Simulation summary

We ran r²SCAN on InNbS₂ [P6̄m2] and found that its mean interband ε2 from 800 to 2500 nm is 28.
When Sc₂NiAg [P4/mmm] is calculated with r²SCAN, the mean interband ε2 from 800 to 2500 nm is 14.
When Y3SnSe2 [Immm] is calculated with r²SCAN+rVV10, the mean interband ε2 from 800 to 2500 nm is 6.4.
When LaCuBi2 [P4/nmm] is calculated with r²SCAN+rVV10, the mean interband ε2 from 800 to 2500 nm is 16.
When MoRu₆Al₅ [Cmmm] is calculated with r²SCAN, the mean interband ε2 from 800 to 2500 nm is 19.
When YTiIr₂Ga [I4̄m2] is calculated with r²SCAN, the mean interband ε2 from 800 to 2500 nm is 32.
When TiCu₃Zn [Cmcm] is calculated with r²SCAN, the mean interband ε2 from 800 to 2500 nm is 36.
We ran r²SCAN on Hf₅ZnIn₄ [P4/mmm] and found that its mean interband ε2 from 800 to 2500 nm is 28.
We ran r²SCAN on La₂Ni₂Ru [C2/c] and found that its mean interband ε2 from 800 to 2500 nm is 36.
When Sr₂CaInO [P4/mmm] is calculated with r²SCAN+rVV10, the mean interband ε2 from 800 to 2500 nm is 3.9.
When Ti₉Zn₂Al [P4/mmm] is calculated with r²SCAN, the mean interband ε2 from 800 to 2500 nm is 50.
When SrRhIn₂Al₂ [Pmma] is calculated with r²SCAN, the mean interband ε2 from 800 to 2500 nm is 18.
When Sc₂RhAl₃ [R3̄m] is calculated with r²SCAN, the mean interband ε2 from 800 to 2500 nm is 38.
We ran r²SCAN on Y₂Au₃Al₆ [P6̄2m] and found that its mean interband ε2 from 800 to 2500 nm is 37.
When ScGaAl [Pnma] is calculated with r²SCAN, the mean interband ε2 from 800 to 2500 nm is 34.
We ran r²SCAN on ZrCu₂P₂ [Cmcm] and found that its mean interband ε2 from 800 to 2500 nm is 37.
When Mn₅As [Cmmm] is calculated with r²SCAN, the mean interband ε2 from 800 to 2500 nm is 30.
When LaPt2P2 [I4/mmm] is calculated with r²SCAN, the mean interband ε2 from 800 to 2500 nm is 22.
We ran r²SCAN on La₂Rh₂Zn [C2/c] and found that its mean interband ε2 from 800 to 2500 nm is 33.
We ran r²SCAN on Sr₂NiAgAs₂ [P6̄m2] and found that its mean interband ε2 from 800 to 2500 nm is 9.9.
We ran r²SCAN on Mg₄AuGa₃ [P4/mmm] and found that its mean interband ε2 from 800 to 2500 nm is 36.
When La₂IrCuSn₄ [Amm2] is calculated with r²SCAN, the mean interband ε2 from 800 to 2500 nm is 33.
When ZrSn₂ [P6₂22] is calculated with r²SCAN, the mean interband ε2 from 800 to 2500 nm is 29.
When Hf₂TaInC₂ [P6₃/mmc] is calculated with r²SCAN, the mean interband ε2 from 800 to 2500 nm is 27.
We ran r²SCAN+rVV10 on Sr2Pt2Sb [Immm] and found that its mean interband ε2 from 800 to 2500 nm is 13.